## YNbO4 (space group I4_1/amd)
DFT (r2SCAN) results
total magnetic moment: 0.00 μB/formula unit

## Cu2MnV3O8 (space group P31c)
DFT (r2SCAN) results
remark: another spin order may be lower
total magnetic moment: 7.99 μB/formula unit

## YCoSn (space group Pnma)
DFT (r2SCAN) results
total magnetic moment: 0.00 μB/formula unit

## tetragonal BiOBr (space group P4/nmm)
r²SCAN+rVV10 results
total magnetic moment: 0.00 μB/formula unit